Computed values

Q: What does r2SCAN+rVV10 give for InPS4 (P21/c)?
A: The average atomic basin volume of indium from Bader analysis is 17.7 Å3, the average atomic basin volume of phosphorus from Bader analysis is 10.4 Å3 and the average atomic basin volume of sulfur from Bader analysis is 29.4 Å3.

Q: What does r2SCAN give for orthorhombic SnIn2PdIr2Y3 (Amm2)?
A: The average atomic basin volume of yttrium from Bader analysis is 15.1 Å3, the average atomic basin volume of iridium from Bader analysis is 28.7 Å3, the average atomic basin volume of palladium from Bader analysis is 22.2 Å3, the average atomic basin volume of indium from Bader analysis is 21.8 Å3 and the average atomic basin volume of tin from Bader analysis is 23.0 Å3.

Task: estimate the r2SCAN result for monoclinic Fe2ScCaSi2C (Cm).
Answer: average atomic basin volume of calcium from Bader analysis 12.2 Å3, average atomic basin volume of scandium from Bader analysis 11.3 Å3, average atomic basin volume of iron from Bader analysis 13.8 Å3, average atomic basin volume of silicon from Bader analysis 19.5 Å3 and average atomic basin volume of carbon from Bader analysis 13.6 Å3

Q: What does r2SCAN give for trigonal Al4EuBaO8 (P-31m)?
A: The average atomic basin volume of barium from Bader analysis is 22.9 Å3, the average atomic basin volume of europium from Bader analysis is 19.2 Å3, the average atomic basin volume of aluminum from Bader analysis is 3.5 Å3 and the average atomic basin volume of oxygen from Bader analysis is 16.7 Å3.